crystal & method & remark & result \\
\hline
crystalline MoRu on amorphous HfSiO4 with 4.5 O/nm² between them & r2SCAN with HSE06 band edges & a learned potential made the glass; doubtful & p-type Schottky barrier 4.013 eV \\
Nb0.8Hf0.2O2.06N0.23/GaN gate stack & r2SCAN with hybrid band edges & a learned potential made the glass & valence band offset (GaN relative to Nb0.8Hf0.2O2.06N0.23) 0.671 eV \\
Al3Ni electrode on Al2O3 & r2SCAN with HSE06 band edges & a learned potential made the glass; doubtful & p-type Schottky barrier 4.69 eV \\
IrSc electrode on Al2O3 & r2SCAN with HSE06 band edges & a learned potential made the glass; doubtful & p-type Schottky barrier 4.75 eV \\
V3Zr electrode on SiO2 & r2SCAN with HSE06 band edges & a learned potential made the glass; doubtful & p-type Schottky barrier 5.493 eV \\
largely disordered Ba3Ir electrode on HfO2 & r2SCAN with HSE06 band edges & a learned potential made the glass; doubtful & p-type Schottky barrier 4.672 eV \\